Calculated properties

amorphous Bi52Ta48 oxide; r2SCAN+rVV10 (remark: a learned potential made the glass); density 8.317 g/cm³; E-modulus 63.602 GPa; average coordination number of the cations 5.706; average bond length 2.150 Å; per-atom formation energy -2.316 eV/atom
Mo3Au5 (Cmmm); PBEsol+DMFT; long-time d-shell moment in the paramagnet (maximum over sites) 0.472 Bohr magnetons; largest instantaneous d-shell magnetic moment 1.906 Bohr magnetons; quasiparticle mass renormalization 1.250
intermetallic MgPd2In6 (C2/m, No. 12); r2SCAN meta-GGA; D(EF) 0.39 per eV per atom
scandium iridium oxide Sc3IrO6 (R-3, No. 148), Mg_Sc; r2SCAN, against HSE06's band edges; acceptor charge transition level referenced to the VBM 0.82 eV; deepest defect level measured from the nearest band edge 0.82 eV
half-Heusler HfCoSb, O_Sb; r2SCAN with HSE06 band edges (remark: further charges may be stable); no. of unpaired electrons for defect charge 0 1; no. of unpaired electrons for defect charge -1 0.00; no. of unpaired electrons for defect charge -2 1; no. of unpaired electrons for defect charge -3 0.00
calcium silicide CaSi (Pnma, No. 62); r2SCAN meta-GGA; σ_abs/V for a small spherical nanoparticle in water at λ = 400–700 nm 12 μm²/μm³; σ_abs/V for a small spherical nanoparticle in water at λ = 700–1350 nm 5.5 μm²/μm³
Li2CuFeRh4O9 (P-6m2, No. 187); r2SCAN+U (remark: the magnetic order is undecided); highest magnetic moment on any atom 3.62 Bohr magnetons; saturation magnetic polarisation Js 0.00 T
manganese tungsten oxide MnWO4 (C2/c, No. 15); HSE06 hybrid DFT; calculated electronic band gap 3.3 eV